Computed values

| crystal | space group | theory | result |
|---|---|---|---|
| Rh3In | I4/mmm | r²SCAN+SOC | volume of the unit cell 120.6 Å³; number of atoms in the cell 8; volume per atom 15.07 Å³ |
| Ca$_2$CuZn | R3m | r²SCAN+rVV10 | volume of the unit cell (hexagonal axes) 328.2 Å³; number of atoms in the cell 12 |
| Pb$_2$LaTaO$_6$ | R$\bar{3}$ | SevenNet-0 (machine-learned potential) | volume of the unit cell (hexagonal axes, 30 atoms) 482.2 Å³ |
| Ca$_6$MoO$_8$ | Fm$\bar{3}$m | r²SCAN+U | volume of the unit cell (Z = 4) 850.2 Å³ |